La<sub>4</sub>Zn<sub>3</sub>In<sub>5</sub> (Pm) by r2SCAN → resistivity times mean free path along worst axis 54.7 ×10⁻¹⁶ Ω m²